DFT results

Calculations on CrN₃NbZr [Imm2] with optB88-vdW (remark: another spin order may be lower) yield a magnetic moment of 2.10 μB per formula unit.
With DFT-r2SCAN, we obtain for C49 Si₂Ti [Cmcm] a magnetic moment of 0.00 μB per formula unit.
With r2SCAN+U, we obtain for Ni₃O₈V₂ [Cmce] (remark: the magnetic order is undecided) a magnetic moment of 2.00 μB per formula unit.
Calculations on AsCuMn [P4/nmm] with DFT-r2SCAN yield a magnetic moment of 0.00 μB per formula unit.
With DFT-r2SCAN, we obtain for Ba₆PZn₂ [P2₁/c] a magnetic moment of 0.74 μB per formula unit.
Calculations on ZrIrCoAl [F-43m] with mBEEF (remark: other calculations of this phase find no net moment) yield a magnetic moment of 1.0 μB per formula unit.
With MS1, we obtain for CePt₂Zn₃ [P6/mmm] (remark: another spin order may be lower) a magnetic moment of 0.97 μB per formula unit.
With r2SCAN+rVV10, we obtain for vacancy-ordered double perovskite Br₆PdRb₂ [Fm3̄m] a magnetic moment of 0.00 μB per formula unit.
Calculations on FeIr [R3̄m] with DFT-PBE yield a magnetic moment of 0.00 μB per formula unit.
With DFT-r2SCAN, we obtain for Re₂W₇ [I4/mmm] a magnetic moment of 0.00 μB per formula unit.
With DFT-r2SCAN, we obtain for Sc3CuSe [C2/m] a magnetic moment of 0.00 μB per formula unit.
Calculations on LiMn₂O₄ [Imma] with r2SCAN+U+rVV10 yield a magnetic moment of 3.00 μB per formula unit.
Calculations on AlLaMnO₆Sr [P6₃/mmc] with r2SCAN+rVV10 yield a magnetic moment of 0.00 μB per formula unit.
Calculations on As₈In₂₂SiTcTe₂₄ [Cm] with r2SCAN+rVV10 yield a magnetic moment of 0.00 μB per formula unit.
With DFT-r2SCAN, we obtain for CdLi₃Sr₃ [Imm2] a magnetic moment of 0.00 μB per formula unit.
Calculations on LaCo3Ni2 [Cmmm] with DFT (LDA) yield a magnetic moment of 4.75 μB per formula unit.
With PBEsol+SOC, we obtain for AgO₄Ru [I4̄] a magnetic moment of 0.55 μB per formula unit.
Calculations on CoMgNiSn [F4̄3m] with DFT-r2SCAN yield a magnetic moment of 1.46 μB per formula unit.
Calculations on Al₃BaLiN₄ [P1̄] with r2SCAN+rVV10 yield a magnetic moment of 0.00 μB per formula unit.
With r2SCAN+U, we obtain for Ba2CoO4 [Pnma] a magnetic moment of 0.00 μB per formula unit.
Calculations on B₆Ba₂CaO₁₂ [R3̄] with DFT-r2SCAN yield a magnetic moment of 0.00 μB per formula unit.
With DFT-r2SCAN, we obtain for Bi₈CsNb₁₆Ta₂₈ [Cmmm] a magnetic moment of 0.00 μB per formula unit.
With DFT-PBE, we obtain for AlGeY₂ [Amm2] a magnetic moment of 0.00 μB per formula unit.
Calculations on GaPrSe₂ [Pm] with DFT-HSE06 (remark: another spin order may be lower) yield a magnetic moment of 2.0 μB per formula unit.